Cl1 Ga1 S1 (Pmn21, orthorhombic) was studied in r2SCAN+rVV10, where its electric field gradient V_zz at Ga equals -3.71 ×10²¹ V/m², its η_Q(Ga) equals 0.22, its magnitude of the Ga quadrupole coupling constant equals 15.4 MHz, its highest ν_NQR(Ga) equals 7.74 MHz, its electric field gradient V_zz at S equals -9.21 ×10²¹ V/m² and its η_Q(S) equals 0.01.

C18H28FeN14O2Se2 (P-1, triclinic) was studied in r2SCAN+rVV10, where its electric field gradient V_zz at Fe equals -1.55 ×10²¹ V/m², its η_Q(Fe) equals 0.23, its electric field gradient V_zz at O equals -14.2 ×10²¹ V/m², its η_Q(O) equals 0.83, its magnitude of the O quadrupole coupling constant equals 8.81 MHz and its highest ν_NQR(O) equals 2.40 MHz.

Nb1 S4 W1 (Pm, monoclinic) was studied in r2SCAN+rVV10, where its electric field gradient V_zz at Nb equals -5.76 ×10²¹ V/m², its η_Q(Nb) equals 0.01, its magnitude of the Nb quadrupole coupling constant equals 44.5 MHz, its highest ν_NQR(Nb) equals 7.42 MHz, its electric field gradient V_zz at W equals -16.5 ×10²¹ V/m² and its η_Q(W) equals 0.07.

Within r2SCAN+rVV10, Ac1 K1 S4 Sn1 (P21/m, monoclinic) is found to have an electric field gradient V_zz at K of 0.45 ×10²¹ V/m², a η_Q(K) of 0.68, a magnitude of the K quadrupole coupling constant of 0.654 MHz, a highest ν_NQR(K) of 0.351 MHz, an electric field gradient V_zz at Ac of 20.4 ×10²¹ V/m² and a η_Q(Ac) of 0.95.

Within r2SCAN+rVV10, C14H12CaN2O10 (P-1, triclinic) is found to have an electric field gradient V_zz at Ca of -1.18 ×10²¹ V/m², a η_Q(Ca) of 0.20, a magnitude of the Ca quadrupole coupling constant of 1.17 MHz and a highest ν_NQR(Ca) of 0.249 MHz.

C4H18Cl4CoN8O4 (P21/c, monoclinic) was studied in r2SCAN+rVV10, where its electric field gradient V_zz at Co equals -20.1 ×10²¹ V/m², its η_Q(Co) equals 0.09, its magnitude of the Co quadrupole coupling constant equals 204 MHz and its highest ν_NQR(Co) equals 43.8 MHz.

Within r2SCAN, Ca3 In3 Ni1 Sn2 (P-62m, hexagonal) is found to have an electric field gradient V_zz at Ca of -0.85 ×10²¹ V/m², a η_Q(Ca) of 0.17, a magnitude of the Ca quadrupole coupling constant of 0.837 MHz, a highest ν_NQR(Ca) of 0.179 MHz, an electric field gradient V_zz at Ni of 4.31 ×10²¹ V/m² and a η_Q(Ni) of 0.00.

B2 Co2 La1 N1 (I4/mmm, tetragonal) was studied in r2SCAN, where its electric field gradient V_zz at N equals 2.06 ×10²¹ V/m², its η_Q(N) equals 0.00, its magnitude of the N quadrupole coupling constant equals 1.02 MHz and its highest ν_NQR(N) equals 0.763 MHz.

Within r2SCAN+rVV10, C20H32MnN6O12 (P-1, triclinic) is found to have an electric field gradient V_zz at Mn of 4.25 ×10²¹ V/m², a η_Q(Mn) of 0.22, a magnitude of the Mn quadrupole coupling constant of 33.9 MHz and a highest ν_NQR(Mn) of 10.1 MHz.

Within r2SCAN, FeSi-type CrSi is found to have an electric field gradient V_zz at Cr of -2.18 ×10²¹ V/m², a η_Q(Cr) of 0.52, a magnitude of the Cr quadrupole coupling constant of 7.91 MHz, a highest ν_NQR(Cr) of 4.13 MHz, an electric field gradient V_zz at Si of -3.46 ×10²¹ V/m² and a η_Q(Si) of 0.35.

Bi2 Ni4 Sb2 Zr3 (I-42m, tetragonal) was studied in r2SCAN, where its electric field gradient V_zz at Ni equals -2.69 ×10²¹ V/m², its η_Q(Ni) equals 0.67, its magnitude of the Ni quadrupole coupling constant equals 10.6 MHz, its highest ν_NQR(Ni) equals 5.66 MHz, its electric field gradient V_zz at Bi equals -25.7 ×10²¹ V/m² and its η_Q(Bi) equals 0.44.

Within r2SCAN, Cu1 Ni1 Ti2 (Pmm2, orthorhombic) is found to have an electric field gradient V_zz at Ni of 2.49 ×10²¹ V/m², a η_Q(Ni) of 0.08, a magnitude of the Ni quadrupole coupling constant of 9.77 MHz, a highest ν_NQR(Ni) of 4.89 MHz, an electric field gradient V_zz at Cu of 0.66 ×10²¹ V/m² and a η_Q(Cu) of 0.77.

Within r2SCAN, Pb2 S6 Sc1 U1 (P21/c, monoclinic) is found to have an electric field gradient V_zz at Pb of 10.0 ×10²¹ V/m², a η_Q(Pb) of 0.93, an electric field gradient V_zz at Sc of 0.44 ×10²¹ V/m², a η_Q(Sc) of 0.46, a magnitude of the Sc quadrupole coupling constant of 2.33 MHz and a highest ν_NQR(Sc) of 0.489 MHz.

Au1 Ge2 Pd1 Sr1 (I-4m2, tetragonal) was studied in r2SCAN, where its electric field gradient V_zz at Sr equals -0.99 ×10²¹ V/m², its η_Q(Sr) equals 0.00, its magnitude of the Sr quadrupole coupling constant equals 7.28 MHz, its highest ν_NQR(Sr) equals 1.21 MHz, its electric field gradient V_zz at Pd equals 2.20 ×10²¹ V/m² and its η_Q(Pd) equals 0.00.

Within r2SCAN, Si6 Ti2 V1 (C222, orthorhombic) is found to have an electric field gradient V_zz at Ti of -1.48 ×10²¹ V/m², a η_Q(Ti) of 0.55, a magnitude of the Ti quadrupole coupling constant of 8.85 MHz, a highest ν_NQR(Ti) of 1.84 MHz, an electric field gradient V_zz at V of 1.45 ×10²¹ V/m² and a η_Q(V) of 0.30.

Within r2SCAN, Zr2TlC (P63/mmc) is found to have an electric field gradient V_zz at C of 0.17 ×10²¹ V/m² and a η_Q(C) of 0.00.